First-principles data

When Cu₃Ag (Pmmm) is calculated with DFT-r2SCAN, the electric field gradient (EFG) Vzz at silver nuclei is 2.15 ×10²¹ V/m² and the (Vxx − Vyy)/Vzz at the Ag site is 0.12.

When CaNiSi₂ (R3̄m) is calculated with DFT-r2SCAN, the electric field gradient (EFG) Vzz at calcium nuclei is 0.82 ×10²¹ V/m², the (Vxx − Vyy)/Vzz at the Ca site is 0.00, the absolute value of eQV_zz/h at the calcium nucleus is 0.811 MHz, the highest-frequency Ca NQR line is 0.174 MHz, the electric field gradient (EFG) Vzz at nickel nuclei is -0.61 ×10²¹ V/m² and the (Vxx − Vyy)/Vzz at the Ni site is 0.00.

When Ba₂ZnGeN (P2₁/m) is calculated with r2SCAN+rVV10, the electric field gradient (EFG) Vzz at zinc nuclei is -13.0 ×10²¹ V/m², the (Vxx − Vyy)/Vzz at the Zn site is 0.74, the absolute value of eQV_zz/h at the zinc nucleus is 38.3 MHz, the highest-frequency Zn NQR line is 10.6 MHz, the electric field gradient (EFG) Vzz at germanium nuclei is 12.3 ×10²¹ V/m² and the (Vxx − Vyy)/Vzz at the Ge site is 0.80.

When LiSc3Ru2 (P4/mmm) is calculated with DFT-r2SCAN, the electric field gradient (EFG) Vzz at lithium nuclei is -0.05 ×10²¹ V/m², the (Vxx − Vyy)/Vzz at the Li site is 0.00, the absolute value of eQV_zz/h at the lithium nucleus is 0.046 MHz, the highest-frequency Li NQR line is 0.023 MHz, the electric field gradient (EFG) Vzz at ruthenium nuclei is 4.59 ×10²¹ V/m² and the (Vxx − Vyy)/Vzz at the Ru site is 0.00.

When C16H12N2O5Zn (P21) is calculated with r2SCAN+rVV10, the electric field gradient (EFG) Vzz at zinc nuclei is 1.86 ×10²¹ V/m², the (Vxx − Vyy)/Vzz at the Zn site is 1, the absolute value of eQV_zz/h at the zinc nucleus is 5.49 MHz and the highest-frequency Zn NQR line is 1.45 MHz.

When Ta₂PdPt (Cmmm) is calculated with DFT-r2SCAN, the electric field gradient (EFG) Vzz at tantalum nuclei is 7.26 ×10²¹ V/m², the absolute value of eQV_zz/h at the tantalum nucleus is 557 MHz, the highest-frequency Ta NQR line is 118 MHz and the electric field gradient (EFG) Vzz at palladium nuclei is -4.82 ×10²¹ V/m².

When MgCuAg (P4/nmm) is calculated with DFT-r2SCAN, the electric field gradient (EFG) Vzz at magnesium nuclei is -0.07 ×10²¹ V/m², the (Vxx − Vyy)/Vzz at the Mg site is 0.00, the absolute value of eQV_zz/h at the magnesium nucleus is 0.317 MHz, the highest-frequency Mg NQR line is 0.095 MHz, the electric field gradient (EFG) Vzz at copper nuclei is 1.84 ×10²¹ V/m² and the (Vxx − Vyy)/Vzz at the Cu site is 0.00.

When Ba2Rh2SnSi (P4mm) is calculated with r2SCAN+rVV10, the electric field gradient (EFG) Vzz at rhodium nuclei is -0.77 ×10²¹ V/m², the (Vxx − Vyy)/Vzz at the Rh site is 0.73, the electric field gradient (EFG) Vzz at tin nuclei is -5.24 ×10²¹ V/m², the (Vxx − Vyy)/Vzz at the Sn site is 0.00, the electric field gradient (EFG) Vzz at silicon nuclei is 1.50 ×10²¹ V/m² and the (Vxx − Vyy)/Vzz at the Si site is 0.00.

We ran DFT-r2SCAN on Y₆GeP₂S₃ (C2/m) and found that its electric field gradient (EFG) Vzz at germanium nuclei is 0.48 ×10²¹ V/m², its (Vxx − Vyy)/Vzz at the Ge site is 0.84, its absolute value of eQV_zz/h at the germanium nucleus is 2.25 MHz, its highest-frequency Ge NQR line is 0.353 MHz, its electric field gradient (EFG) Vzz at phosphorus nuclei is 0.69 ×10²¹ V/m² and its (Vxx − Vyy)/Vzz at the P site is 0.35.

We ran DFT-r2SCAN on AgAu5Sn6 (C2/m) and found that its electric field gradient (EFG) Vzz at silver nuclei is -4.23 ×10²¹ V/m² and its (Vxx − Vyy)/Vzz at the Ag site is 0.09.

We ran DFT-r2SCAN on SrIr₄Ge₆ (I4̄2m) and found that its electric field gradient (EFG) Vzz at strontium nuclei is 9.84 ×10²¹ V/m², its (Vxx − Vyy)/Vzz at the Sr site is 0.00, its absolute value of eQV_zz/h at the strontium nucleus is 72.6 MHz and its highest-frequency Sr NQR line is 12.1 MHz.

When Ca₂AsAt (R3̄m) is calculated with r2SCAN+rVV10, the electric field gradient (EFG) Vzz at calcium nuclei is 1.65 ×10²¹ V/m², the (Vxx − Vyy)/Vzz at the Ca site is 0.00, the absolute value of eQV_zz/h at the calcium nucleus is 1.63 MHz, the highest-frequency Ca NQR line is 0.350 MHz, the electric field gradient (EFG) Vzz at arsenic nuclei is 2.90 ×10²¹ V/m² and the (Vxx − Vyy)/Vzz at the As site is 0.00.